At the CAM-B3LYP level, Ba2TiSnO6 (Fm-3m) shows a computed VBM–CBM gap of 7.85 eV.

According to GW (G0W0@r2SCAN), In5 P4 Sb1 (I-4m2) has a computed VBM–CBM gap of 0.71 eV.

According to HSE12s, Al4 As1 Cu2 P1 Se4 (C222) has a computed VBM–CBM gap of 2.06 eV.

At the DFT-HSE06 level, Eu1 Fe1 H6 Na1 (F-43m) shows a computed VBM–CBM gap of 1.70 eV.

At the DFT-HSE06 level, S1 Zn1 (P3m1) shows a computed VBM–CBM gap of 3.39 eV. As measured, S1 Zn1 (phase not stated) has a band gap of 3.6 eV (bulk).

According to DFT-HSE06, C18H38Cl4CrO4Zn2 (P-1) has a computed VBM–CBM gap of 3.64 eV.

According to DFT-PBEsol, Cd3 Se2 Te3 Zn2 (Imm2) (+2% biaxial (010) strain at constant perpendicular cell length) has a computed VBM–CBM gap of 0.44 eV.

According to DFT-r2SCAN, Al3 Ca4 Ge1 (Pmm2) has a computed VBM–CBM gap of 0.00 eV.

At the DFT-HSE06 level, NaRa2PuO6 (Fm-3m) shows a computed VBM–CBM gap of 3.44 eV.

According to DFT-HSE06, Ba1 Be1 Cl4 (Pnna) has a computed VBM–CBM gap of 6.88 eV.

According to HISS+SOC, the (100) surface of AgCuAl2Se4 (I-42m) (5.6 Å film) has a computed VBM–CBM gap of 1.88 eV.

At the B1WC level, Al1 N3 Sc2 (Pmmn) shows a computed VBM–CBM gap of 1.42 eV.